Calculated properties

Formula & Space group & System & Theory & Remark & Result & measured \\
\hline
Ta$_5$Ru & P4/mmm, #123 & - & r2SCAN & - & average Bader charge of Ta 0.25 e; average Bader charge of Ru -1.26 e & - \\
Cr$_3$CoN & Cmcm, #63 & - & r2SCAN & - & (ρλ)_max (worst transport axis) 39.0 ×10⁻¹⁶ Ω m² & - \\
Ca$_2$AgGa$_7$ & P$\bar{4}$m2, #115 & - & r2SCAN & - & real part of the dielectric function at 633 nm -0.29; imaginary part of the dielectric function at 633 nm 28 & - \\
K2Hg3F8 & C2/m & - & r2SCAN & - & atomic volume 19.3 Å³ per atom & - \\
Zr$_2$RhAl & Amm2, #38 & - & r2SCAN & - & atomic volume 19.0 Å³ per atom & - \\
EuAu$_2$Si$_2$ & I4/mmm, #139 & - & r2SCAN & - & (V$_{xx}$ − V$_{yy}$)/V$_{zz}$ at the Eu site 0.28 & - \\
CaLaMgTaO6 & Pc & - & r2SCAN & - & effective mass of electrons along the crystallographic b axis 1.9 m_0; m$_e$* at 16° from c 2.4 m_0; electron eff. mass (16° off the (100) normal) 5.1 m_0 & - \\
La2RhCuAs2O2 & P-4m2 & - & r2SCAN & - & As quadrupolar coupling magnitude 14.4 MHz; frequency of the uppermost As NQR line 7.22 MHz & - \\
La$_3$BiO$_3$ & C2/c, #15 & - & HSE06 & - & theoretical band gap 0.87 eV & - \\
amorphous Si63N27C10 at 2.537 g/cm³ & - & - & r2SCAN+rVV10 & a learned potential made the glass; this method failed its lab check; its conductivities tend to be low & κ$_{AF}$(300 K) 0.863 W/(m K); D$_{th}$ at 300 K 0.468 mm²/s & - \\
Mg$_5$ZnO$_6$ & C2/m, #12 & Al-on-Mg substitution, site 2a at 0 0 0 & HSE06 & - & (+1/0) defect level above the top of the valence band 5.46 eV; (+1/0) defect level below the bottom of the conduction band 0.04 eV & - \\
La$_2$YIn$_3$S$_6$ & C2/m, #12 & +2.25% biaxial strain in the (010) plane, other dimensions held & PBEsol & - & hole effective mass (harmonic mean over directions) 0.351 m_0; total energy per atom referenced to zero strain 8.163 meV per atom; average in-plane stress (σ$_{xx}$ + σ$_{yy}$)/2 (tensile > 0) 2.162 GPa & - \\
C6H6NO8PrS & P-1 & - & r2SCAN+rVV10 & - & stiffness coefficient c$_{11}$ 88.9 GPa; stiffness coefficient c$_{12}$ 17.0 GPa; stiffness coefficient c$_{13}$ 19.9 GPa; stiffness coefficient c$_{22}$ 90.8 GPa; stiffness coefficient c$_{23}$ 21.8 GPa; stiffness coefficient c$_{33}$ 116 GPa & - \\
BaLaSe2 & R-3m & - & r2SCAN+rVV10 & - & zz component of the Ba electric-field-gradient tensor in its principal axis system -3.57 ×10²¹ V/m²; (V$_{xx}$ − V$_{yy}$)/V$_{zz}$ at the Ba site 0.00; Ba quadrupolar coupling magnitude 20.4 MHz; frequency of the uppermost Ba NQR line 10.2 MHz; zz component of the La electric-field-gradient tensor in its principal axis system 1.69 ×10²¹ V/m²; (V$_{xx}$ − V$_{yy}$)/V$_{zz}$ at the La site 0.00 & - \\
Ni$_5$CoSe$_8$ & F$\bar{4}$3m, #216 & - & r2SCAN & - & zz component of the Co electric-field-gradient tensor in its principal axis system 0.00 ×10²¹ V/m² & - \\
VCrB$_2$ & Amm2, #38 & +2.25% biaxial strain in the (001) plane, other dimensions held & PET-OMAD-S (machine-learned potential) & - & total energy per atom referenced to zero strain 16.57 meV per atom; average in-plane stress (σ$_{xx}$ + σ$_{yy}$)/2 (tensile > 0) 13.17 GPa & - \\
Ti5Ge3 on AlN(000-1) & - & - & r2SCAN with HSE06 band edges & this method failed its lab check & E$_c$ − E$_F$ at the interface 2.67 eV; E$_F$ − E$_v$ at the interface 2.93 eV & - \\
Ba$_2$Ir$_2$Ga & C2/c, #15 & - & r2SCAN & - & interband part of Im ε(ω) at a photon energy of 3 eV 16; interband part of Im ε(ω) at a photon energy of 5 eV 5.8 & - \\
Nb$_3$P$_2$ & Pnma, #62 & - & r2SCAN & - & intraband plasma frequency 3.02 eV; Fermi velocity v$_F$ (rms) 3.27 ×10⁵ m/s; λ × ρ$_0$ 19.2 ×10⁻¹⁶ Ω m²; minimum unscreened plasma frequency 2.98 eV; highest plasma frequency ω$_p$ in any direction 3.10 eV; ρλ product along the best axis 18.1 ×10⁻¹⁶ Ω m² & - \\
KFeB4O6F3 & P21/c & - & r2SCAN+U shifted to the HSE06 gap & - & refractive index for 589 nm light polarised at an angle of 3° to the a-axis 1.56; n (E ∥ b, λ = 589 nm) 1.59; RI at 589 nm (close to the ab-plane normal) 1.59 & - \\
MgAu3Al2 & P4/mmm & - & r2SCAN & metallic, and in good metals electrons carry most of the heat & bulk modulus divided by modulus of rigidity 4.71; longitudinal sound velocity v$_L$ 3.67 km s⁻¹; transverse wave speed c$_T$ 1.49 km s⁻¹; average speed of sound 1.69 km s⁻¹; Debye temperature T$_D$ 197 K; minimum lattice contribution to the thermal conductivity 0.57 W/(m K) & - \\
MgGa2SnAs4 & I-42m & Sb on Sn's site & r2SCAN+rVV10 with HSE06 band edges & - & (+1/0) defect level above the top of the valence band 1.13 eV; (+1/0) defect level below the bottom of the conduction band 0.03 eV & - \\
LaCrCl2F4 & I4/mmm & no spin & PBEsol & - & E − E(FM start) 1892 meV per Cr atom & - \\
RhSnS & P2$_1$/c, #14 & - & r2SCAN shifted to the HSE06 gap & - & theoretical absorption onset relative to the band gap 0.38 eV; absorption threshold for vertical transitions at α = 10 μm⁻¹ 1.20 eV; α$_{dir}$(589 nm) 38 per μm; limiting efficiency of a 0.5-micrometre-thick solar cell based on the direct absorption spectrum 13.2 % & - \\
BaCoRuAs$_2$ & I$\bar{4}$m2, #119 & - & r2SCAN & - & zz component of the As electric-field-gradient tensor in its principal axis system 3.06 ×10²¹ V/m²; (V$_{xx}$ − V$_{yy}$)/V$_{zz}$ at the As site 0.76; As quadrupolar coupling magnitude 23.0 MHz; frequency of the uppermost As NQR line 12.6 MHz & - \\
ZnBeSe$_2$ & Pmn2$_1$, #31 & - & r2SCAN & - & pressure coefficient of the band gap dE_g/dP 64.6 meV/GPa; theoretical ∂E$_g$/∂(ln V) -4.59 eV; theoretical logarithmic volume derivative of the minimum direct bandgap -4.59 eV; bulk modulus 71.1 GPa & - \\
MgZr4S8 & C2/m & - & r2SCAN & - & 4d-projected local density of states at the Fermi level per eV per zirconium atom 0.94; 3p-projected local density of states at the Fermi level per eV per sulfur atom 0.11 & - \\
Ca$_2$MnBr$_6$ & - & neutral antisite Mn on the Ca sublattice in a sheet, 27-atom cell & LDA & - & E$_{vac}$ − E$_{CBM}$ 4.63 eV & - \\
TaWGeSi3 & P4mm & - & BEEF-vdW & - & theoretical band gap 0.00 eV & - \\
pyrochlore Bi2Sn2O7 & Fd-3m & Bi 4f core level, reference: bismuth, in space group 166 & r2SCAN & - & BE relative to the VBM 157.25 eV; core-level shift (CLS) 0.25 eV; core-level shift excluding final-state screening -0.97 eV; relaxation contribution to the binding energy shift 1.22 eV & - \\
SrCaMn$_4$Ge$_4$ & Cmmm, #65 & - & r2SCAN+rVV10 & - & net magnetic moment μ 1.56 μB per atom & - \\
MnGaGe & P4/nmm & - & LDA & - & density of electronic states g(E) within roughly 0.4 eV on either side of the Fermi level 0.566 states/eV per atom; spin polarization around the Fermi energy 4.16 %; maximum local spin moment 2.664 μB & ordered moment 1.66 μB (Cu2Sb type, for Mn, M(I) site) \\